HSE06 + spin-orbit coupling predicts that MoO3 (P4/nmm) has an undoped electrical conductivity over relaxation time along the a axis at 600 K of 0.014 ×10¹⁸ per Ω m s, an undoped electrical conductivity over relaxation time along the a axis at 900 K of 0.29 ×10¹⁸ per Ω m s, an intrinsic electrical conductivity in the c direction divided by the relaxation time at 600 K of 2.3e-06 ×10¹⁸ per Ω m s and an intrinsic electrical conductivity in the c direction divided by the relaxation time at 900 K of 4.4e-05 ×10¹⁸ per Ω m s.

optB88-vdW gives AlTl2MgCa (I-4m2) a cell volume per atom of 26 Å³ per atom.